First-principles data

PbTi2SnO6 in Pmm2 by DFT (PBEsol) → cell volume V 130.5 Å³, number of formula units Z 1, volume per atom 13.05 Å³
Al2P2Se5S in Cm by PET-OMAD-S+D3(BJ) (machine-learned potential) → cell volume V 456.8 Å³, number of formula units Z 2, volume per atom 22.84 Å³